Computed values

PbCdF4 (P4/mmm) was studied in DFT (PBEsol) (remark: doubtful: the cell and its end members may not have kept one structure), where its mixing energy relative to PbF2 and CdF2 in the Fm-3m structure equals 14.81 meV per atom.